Calculations on RbAt [Fm-3m] with r²SCAN+rVV10 yield a magnetic moment of 0.00 μB per formula unit. Calculations on tetragonal Ba2ZnSe2F2 [P-4m2] with r²SCANh yield a magnetic moment of 0.00 μB per formula unit. With r2SCAN, we obtain for tetragonal Ag2AlBS4 [I-4] a magnetic moment of 0.00 μB per formula unit. Calculations on trigonal scandium uranium cobalt germanide ScU3Co6Ge2 [P3m1] with PBEsol (remark: another spin order may be lower) yield a magnetic moment of 1.28 μB per formula unit. With r²SCAN+U, we obtain for Tl2InVF6 [P-1] a magnetic moment of 2.0 μB per formula unit. With PBE+U, we obtain for monoclinic magnesium manganese sulfide MgMnS2 [Cm] (remark: not the ground state) a magnetic moment of 5.0 μB per formula unit. With r2SCAN, we obtain for rhombohedral calcium magnesium selenide CaMgSe2 [R-3m] a magnetic moment of 0.00 μB per formula unit. With PBE+U, we obtain for NaLiCr2O4 [P2] a magnetic moment of 0.00 μB per formula unit. With TASK, we obtain for CsVSb [P4/nmm] a magnetic moment of 0.00 μB per formula unit. With PBEsol, we obtain for FeRhNi2 [I4/mmm] a magnetic moment of 4.93 μB per formula unit. With r2SCAN, we obtain for AuThNTe [P4/nmm] a magnetic moment of 0.00 μB per formula unit. Calculations on hexagonal Na-Cd-Sn compound Na2CdSn [P6_3/mmc] with r2SCAN yield a magnetic moment of 0.00 μB per formula unit. Calculations on hexagonal tantalum iron cobalt silicide Ta4Fe3Co3Si2 [P-6m2] with r2SCAN yield a magnetic moment of 5.57 μB per formula unit. Calculations on orthorhombic SrTe2O7 [Imma] with r2SCAN yield a magnetic moment of 0.00 μB per formula unit. Calculations on MnPSe3 [R-3] with PBE+U (remark: in its own antiferromagnetic order) yield a magnetic moment of 0.00 μB per formula unit. Calculations on tetragonal Ta-Fe-Cd compound TaFe6Cd [P4/mmm] with PBEsol (remark: another spin order may be lower) yield a magnetic moment of 12.37 μB per formula unit. Calculations on hexagonal CsInB2N2 [P6_3/mmc] with r2SCAN yield a magnetic moment of 0.00 μB per formula unit. Calculations on orthorhombic hafnium vanadium oxide HfV2O6 [C222] with vdW-DF-C09 (remark: another spin order may be lower) yield a magnetic moment of 2.00 μB per formula unit. With PBEsol, we obtain for cubic cobalt iron silicide Co2FeSi [Fm-3m] a magnetic moment of 5.19 μB per formula unit. Calculations on tetragonal Er2SbO2 [I4/mmm] with MS1 (remark: another spin order may be lower) yield a magnetic moment of 5.92 μB per formula unit. With r2SCAN, we obtain for BaGeTe2 [R-3m] a magnetic moment of 0.00 μB per formula unit. Calculations on monoclinic Na2FeTeO6 [C2] with r²SCAN+U (remark: the magnetic order is undecided) yield a magnetic moment of 4.0 μB per formula unit. Calculations on cubic V2SiO4 [Fd-3m] with r2SCAN yield a magnetic moment of 0.00 μB per formula unit. With r2SCAN, we obtain for monoclinic sodium cerium yttrium selenide Na2CeYSe4 [C2/m] (remark: another spin order may be lower) a magnetic moment of 1.00 μB per formula unit.